DFT results

Calculations on Hf2Ru (P-3m1) with r2SCAN-L yield a volume of the conventional unit cell (6 atoms) of 110.4 Å³.
With DFT (PBEsol), we obtain for C1 N1 Ti1 V1 (No. 160) a volume of the conventional unit cell (hexagonal axes, 12 atoms) of 108.9 Å³ and a volume per atom of 9.076 Å³.
Calculations on Mo1 Nb1 P3 Ta1 (No. 146) with r2SCAN+SOC yield a volume of the conventional unit cell (hexagonal axes, Z = 3) of 277.0 Å³.
Calculations on ordered Al0.5Ga0.5TaO4 (No. 8) with PET-MAD-S 1.6 (machine-learned potential) yield a volume of the conventional unit cell of 290.1 Å³ and a number of atoms in the cell of 24.
With r2SCAN meta-GGA, we obtain for Cd2 O4 Sn1 Zn1 (No. 74) a volume of the conventional unit cell of 427.6 Å³, a number of formula units Z of 4 and a volume per atom of 13.36 Å³.
With r2SCAN+SOC, we obtain for RuRhPt2Al4 (P4mm) a volume of the conventional unit cell (Z = 1) of 110.0 Å³.
Calculations on Ag7 Au1 Ga2 Sb1 (No. 8) with DFT-LDA yield a volume of the conventional unit cell of 366.3 Å³ and a number of formula units Z of 2.
With DFT (PBEsol), we obtain for Hg1 Se1 Te3 Zn3 (No. 8) a volume of the conventional unit cell of 449.1 Å³ and a number of formula units Z of 2.
With r2SCAN meta-GGA, we obtain for Gd4 Te7 (No. 111) a volume of the conventional unit cell of 340.8 Å³, a number of atoms in the cell of 11 and a volume per atom of 30.98 Å³.
Calculations on Br6 K3 Tb1 (No. 14) with r2SCAN+rVV10 yield a volume of the conventional unit cell (20 atoms) of 692.4 Å³.
Calculations on BaAuF5 (Cmme) with r2SCAN meta-GGA yield a volume of the conventional unit cell (Z = 4) of 472.6 Å³.
With PET-OMat-S (machine-learned potential), we obtain for Cd1 Cu1 La1 Pd1 (No. 160) a volume of the conventional unit cell (hexagonal axes, 12 atoms) of 262.5 Å³.